At the the study of adsorption in HSE06+D4 (starting from r²SCAN's structures) level, the (111) surface of Hf2Zn3Al (space group Pmm2) (remark: on one of two sides that nearly tie) shows a ΔE_ads of H (HSE06-D4) of -0.79 eV.
According to the study of adsorption in HSE06+D4 (starting from r²SCAN's structures), Ba3CrO6(110) surface (space group Cmc21) has a ΔE_ads of H (HSE06-D4) of -1.57 eV.